When monoclinic calcium magnesium selenide CaMg₅Se₆ (C2/m) is calculated with r2SCAN, the isochoric specific heat at 298 K is 0.445 J/(g K).